DFT results

Task: estimate the r²SCAN result for dicobalt silicide (P6$_{3}$/mmc).
Answer: unit cell volume (6 atoms) 61.99 Å³

Task: estimate the r2SCAN+D3(BJ) result for InBrCl2 (P1).
Answer: unit cell volume (8 atoms) 226.6 Å³